First-principles data

Calculations on Hg2OCl (space group C2/c, monoclinic) (at 300 K) with r²SCAN yield a lattice thermal conductivity within one 100 nm grain (a) of 0.80 W/(m K), a lattice thermal conductivity within one 100 nm grain (b) of 0.90 W/(m K) and a lattice thermal conductivity within one 100 nm grain (c) of 0.78 W/(m K).
With r²SCAN, we obtain for dolomite-type MgSn(BO3)2 (at 300 K) a lattice thermal conductivity within one 100 nm grain (a) of 10 W/(m K), a lattice thermal conductivity within one 100 nm grain (b) of 10 W/(m K) and a lattice thermal conductivity within one 100 nm grain (c) of 6.5 W/(m K).
With r²SCAN, we obtain for Ag2In2SiS6 (space group Cc, monoclinic) (at 300 K) a lattice thermal conductivity within one 100 nm grain (a) of 0.46 W/(m K), a lattice thermal conductivity within one 100 nm grain (b) of 0.38 W/(m K) and a lattice thermal conductivity within one 100 nm grain (c) of 0.48 W/(m K).
With r²SCAN, we obtain for Y3MnGaS7 (space group P63) (at 600 K) a lattice thermal conductivity within one 100 nm grain (a) of 0.81 W/(m K), a lattice thermal conductivity within one 100 nm grain (b) of 0.81 W/(m K) and a lattice thermal conductivity within one 100 nm grain (c) of 1.2 W/(m K).